With DFT-PBEsol, we obtain for triclinic SrGaB$_2$S$_2$O$_4$ [P$\bar{1}$] a unit-cell volume of 135.8 Å³ and a number of formula units Z of 1.